DFT results

Crystal; Symmetry; System; Theory; Maximum phonon energy [meV]
cubic Ir4Sn4Sr3; I-43m, #217; -; r²SCAN; 29
alpha-AlF3; R-3c, #167; mobile electrons; PBEsol on HSE06 bands; 101
tetragonal N5Nb4; I4/m, #87; -; r²SCAN; 84
tetragonal Ga3Rh2Ru; P4/mmm, #123; -; r²SCAN; 33
hexagonal IrNiTi; P6_3/mmc, #194; -; PBEsol+SOC; 40
ThP; Fm-3m; -; PBEsol+SOC; 37
trigonal InSbSn; P3m1, #156; -; PBEsol+SOC; 17
trigonal CNb2STe; P3m1, #156; -; r²SCAN; 73
rock-salt BiY; -; -; PBEsol+SOC; 20
white tin (Sn); -; -; PBEsol+SOC; 17
tetragonal Ge2LaRu2; I4/mmm, #139; -; r²SCAN; 35